Simulation summary

Task: estimate the r²SCAN+rVV10 result for Cu2PtF6 (C2/c).
Answer: cell volume per atom 12 Å3/atom

Q: What does r²SCAN give for Ge4Se3S (Pmn21)?
A: The cell volume per atom is 23 Å3/atom.